First-principles data

formula	space group	system	functional	remark	formation energy (EF = Eg/2) [eV]
CaHfS3	Pnma, no. 62	native hafnium interstitial (Hf_i), growth conditions most conducive to defect formation	r2SCAN with HSE06 band edges	further charges may be stable	0.43